Computed values

DFT-r2SCAN predicts that Co1 Ni1 Si4 Th2 (#38) has an interband contribution to ε_2 at 0.5 eV of 68, an interband contribution to ε_2 at 0.75 eV of 45, an interband contribution to ε_2 at 1 eV of 34, an interband contribution to ε_2 at 1.25 eV of 30, an interband contribution to ε_2 at 1.5 eV of 25 and an interband contribution to ε_2 at 2 eV of 19. DFT-r2SCAN predicts that Cu1 Fe4 Pd5 (#123) has an interband contribution to ε_2 at 0.5 eV of 37, an interband contribution to ε_2 at 0.75 eV of 24, an interband contribution to ε_2 at 1 eV of 22, an interband contribution to ε_2 at 1.25 eV of 26, an interband contribution to ε_2 at 1.5 eV of 26 and an interband contribution to ε_2 at 2 eV of 22.